DFT results

formula & symmetry & system & functional & linear expansion coefficient α at 300 K from uMLIP molecular dynamics [ppm/°C] \\
\hline
Hf$_3$Ge & P4$_2$/n & temperature: 1200 & PET-MAD, by classical dynamics at 300 K & 8.1 \\